| Crystal | Symmetry | Theory | Result |
|---|---|---|---|
| Mn2AuBr8 | C2/m | r2SCAN+U+rVV10 | plasma frequency ωp 0.69 eV; rms electron group velocity at EF 1.72 ×10⁵ m/s; λ × ρ0 213 ×10⁻¹⁶ Ω m²; ωp,min 0.26 eV; maximum plasma frequency 1.12 eV; ρ × λ (best axis) 88.3 ×10⁻¹⁶ Ω m² |
| Ba2Fe3B5 | C2 | r2SCAN | plasma frequency ωp 1.38 eV; rms electron group velocity at EF 1.61 ×10⁵ m/s; λ × ρ0 44.5 ×10⁻¹⁶ Ω m²; ωp,min 1.24 eV; maximum plasma frequency 1.53 eV; ρ × λ (best axis) 37.2 ×10⁻¹⁶ Ω m² |
| Ta7Fe3B8 | P6/mmm | r2SCAN | plasma frequency ωp 2.48 eV; rms electron group velocity at EF 3.33 ×10⁵ m/s; λ × ρ0 29.1 ×10⁻¹⁶ Ω m²; ωp,min 2.40 eV; maximum plasma frequency 2.62 eV; ρ × λ (best axis) 25.7 ×10⁻¹⁶ Ω m² |
| Ti3ZnC | Cmcm | r2SCAN | plasma frequency ωp 3.04 eV; rms electron group velocity at EF 2.99 ×10⁵ m/s; λ × ρ0 16.8 ×10⁻¹⁶ Ω m²; ωp,min 1.85 eV; maximum plasma frequency 4.46 eV; ρ × λ (best axis) 8.35 ×10⁻¹⁶ Ω m² |
| La8MgGa2 | Immm | r2SCAN | plasma frequency ωp 2.38 eV; rms electron group velocity at EF 2.31 ×10⁵ m/s; λ × ρ0 22.1 ×10⁻¹⁶ Ω m²; ωp,min 2.26 eV; maximum plasma frequency 2.44 eV; ρ × λ (best axis) 20.4 ×10⁻¹⁶ Ω m² |
| NaSc3Cl8 | R-3m | r2SCAN+rVV10 | plasma frequency ωp 1.68 eV; rms electron group velocity at EF 3.22 ×10⁵ m/s; λ × ρ0 57.1 ×10⁻¹⁶ Ω m²; ωp,min 0.06 eV; maximum plasma frequency 2.05 eV; ρ × λ (best axis) 38.1 ×10⁻¹⁶ Ω m² |
| Y6Au2Se3S | C2/m | r2SCAN | plasma frequency ωp 2.72 eV; rms electron group velocity at EF 3.91 ×10⁵ m/s; λ × ρ0 28.0 ×10⁻¹⁶ Ω m²; ωp,min 2.16 eV; maximum plasma frequency 3.16 eV; ρ × λ (best axis) 22.3 ×10⁻¹⁶ Ω m² |
| La3Ag2Ga | P4/mmm | r2SCAN | plasma frequency ωp 3.57 eV; rms electron group velocity at EF 4.07 ×10⁵ m/s; λ × ρ0 17.4 ×10⁻¹⁶ Ω m²; ωp,min 3.22 eV; maximum plasma frequency 3.74 eV; ρ × λ (best axis) 17.0 ×10⁻¹⁶ Ω m² |
| CaCu6O8 | Fm-3m | r2SCAN | plasma frequency ωp 1.47 eV; rms electron group velocity at EF 2.64 ×10⁵ m/s; λ × ρ0 66.8 ×10⁻¹⁶ Ω m²; degree of transport spin polarisation 95 % |
| LaMn2SiC | Cmcm | r2SCAN | plasma frequency ωp 1.64 eV; rms electron group velocity at EF 2.03 ×10⁵ m/s; λ × ρ0 40.9 ×10⁻¹⁶ Ω m²; ωp,min 0.98 eV; maximum plasma frequency 2.25 eV; ρ × λ (best axis) 23.8 ×10⁻¹⁶ Ω m² |
| Sc3Pd2Zn4 | C2/m | r2SCAN | plasma frequency ωp 2.82 eV; rms electron group velocity at EF 2.92 ×10⁵ m/s; λ × ρ0 20.3 ×10⁻¹⁶ Ω m²; ωp,min 2.27 eV; maximum plasma frequency 3.43 eV; ρ × λ (best axis) 14.5 ×10⁻¹⁶ Ω m² |
| SrPdPtSi2 | I-4m2 | r2SCAN | plasma frequency ωp 5.33 eV; rms electron group velocity at EF 6.35 ×10⁵ m/s; λ × ρ0 11.5 ×10⁻¹⁶ Ω m²; ωp,min 5.23 eV; maximum plasma frequency 5.38 eV; ρ × λ (best axis) 10.5 ×10⁻¹⁶ Ω m² |
| Ba4Cd3Tl | I4/mmm | r2SCAN | plasma frequency ωp 3.41 eV; rms electron group velocity at EF 5.00 ×10⁵ m/s; λ × ρ0 22.4 ×10⁻¹⁶ Ω m²; ωp,min 3.40 eV; maximum plasma frequency 3.42 eV; ρ × λ (best axis) 22.1 ×10⁻¹⁶ Ω m² |
| Ta6IrSb | Pm-3 | r2SCAN | plasma frequency ωp 2.09 eV; rms electron group velocity at EF 2.12 ×10⁵ m/s; λ × ρ0 27.2 ×10⁻¹⁶ Ω m² |
| BaAgInGe2 | I-4m2 | r2SCAN | plasma frequency ωp 2.89 eV; rms electron group velocity at EF 6.14 ×10⁵ m/s; λ × ρ0 39.2 ×10⁻¹⁶ Ω m²; ωp,min 2.86 eV; maximum plasma frequency 2.93 eV; ρ × λ (best axis) 36.4 ×10⁻¹⁶ Ω m² |
| Au8GaGe2 | P2/m | r2SCAN | plasma frequency ωp 5.94 eV; rms electron group velocity at EF 8.97 ×10⁵ m/s; λ × ρ0 13.2 ×10⁻¹⁶ Ω m²; ωp,min 5.65 eV; maximum plasma frequency 6.10 eV; ρ × λ (best axis) 12.5 ×10⁻¹⁶ Ω m² |